With DFT (r2SCAN), we obtain for Na2CoAuH6 (P-3m1) a hole effective mass m_h* in the (001) plane of 2.0 m_e and a c-axis hole effective mass of 0.75 m_e.

Calculations on PdAuTeO6 (C2/c) with DFT (r2SCAN) yield a m*_h (4° off [10−1]) of 1.9 m_e, a hole effective mass along the b axis of 2.7 m_e and a m*_h (30° off [101]) of 3.1 m_e.